Calculated properties

According to r2SCAN+rVV10, CuCoAuSe3 (space group P4/nmm) has a unit cell volume (Z = 2) of 251.4 Å³. According to optB88-vdW, IrCuAl6 (space group P-6m2, no. 187) has a cell volume (8 atoms) of 125.9 Å³. At the SevenNet-0 (machine-learned potential) level, AlScSi2O7 (space group C2, no. 5) shows a cell volume V of 235.8 Å³ and a number of formula units Z of 2. At the PET-OMat-S (machine-learned potential) level, α-PbO2-type SnO2 (space group Pbcn, no. 60) shows a volume of the unit cell (Z = 4) of 148.5 Å³ and a volume per atom of 12.37 Å³. At the DFT-HSE06 level, Ba2RaAl3Si3H3 (space group R3, no. 146) shows a unit-cell volume (hexagonal axes, Z = 3) of 770.1 Å³. According to DFT-r2SCAN, MgZrSi (space group P4/nmm) has a cell volume (6 atoms) of 111.1 Å³. At the DFT-r2SCAN level, Ti2Sn3 (space group Cmce) shows a cell volume V (40 atoms) of 839.2 Å³ and a volume per atom of 20.98 Å³. According to DFT-PBEsol, Ga2Al2PSb3 (space group P-4m2) has a unit cell volume of 213.4 Å³ and a number of formula units Z of 1. At the DFT-PBE level, VNbCO (space group P3m1) shows a unit-cell volume of 41.11 Å³ and a number of formula units Z of 1. According to DFT-PBEsol, Ge3SnSi2N8 (space group C2, no. 5) has a cell volume V of 315.9 Å³ and a number of atoms in the cell of 28. According to r2SCANh, Sr16TiGe15O48 (space group Fm-3m, no. 225) has a unit cell volume (320 atoms) of 3501 Å³. According to WC, Ge3P4 (space group Fd-3m, no. 227) has a cell volume V of 1102 Å³, a number of atoms in the cell of 56 and a volume per atom of 19.68 Å³. At the SevenNet-0 (machine-learned potential) level, Ba3RuFe2O9 (space group P-3m1, no. 164) shows a conventional cell volume of 203.2 Å³ and a number of formula units Z of 1. At the DFT-r2SCAN level, Ga4As3Sb (space group R3m, no. 160) shows a conventional cell volume (hexagonal axes) of 582.1 Å³ and a number of atoms in the cell of 24. According to DFT-r2SCAN, Mo3As4 (space group C2/m, no. 12) has a unit cell volume of 244.7 Å³ and a number of formula units Z of 2. At the PBE0 level, PbBrF (space group P4/nmm, no. 129) shows a cell volume V of 137.6 Å³ and a number of atoms in the cell of 6.